Simulation summary

compound  space group  functional  μ_spin(Ni) [μ_B]
C16 Zr2Ni  I4/mcm, No. 140  r²SCAN0  0.47